DFT results

Pr2CuO4 in Cmce | r2SCAN | shear elastic modulus: 66 GPa | Young modulus: 171 GPa